Computed values

| Crystal | Space group | Functional | Calculated band gap [eV] |
|---|---|---|---|
| Nb₂CaO₆ | P2₁/c | r2SCAN meta-GGA | 3.71 |
| C12H14Cl2P2O8 | P-1 | mTASK | 4.08 |